First-principles data

formula  symmetry  method  volume of the unit cell [Å³]  number of formula units Z
GaAlP2  Pmm2, No. 25  DFT-PBEsol  243.5  3